Calculated properties

ScBr2I in C2/m, at 2 GPa
functional: HSE06+D3(BJ)
atomic volume: 28.8 Å3/atom

trigonal CsKPdC2 (cesium potassium palladium carbide) in P3m1, trigonal
functional: r2SCAN
remark: without LO-TO splitting
highest Γ-point phonon frequency: 1862 cm⁻¹

Lu2BiSbO6 in R3
functional: PBEsol
frequency of the lowest Γ-point optical mode (negative values denote imaginary frequencies): 72.94 cm⁻¹
ε_∞ (isotropic average): 5.093
n_∞ (orientational average): 2.257
optical birefringence (extraordinary minus ordinary): -0.053

Pd9AlSn2 in P4/mmm
functional: r2SCAN
450 nm reflectance: 63 %
550 nm reflectance: 67 %
633 nm reflectance: 65 %
650 nm reflectance: 64 %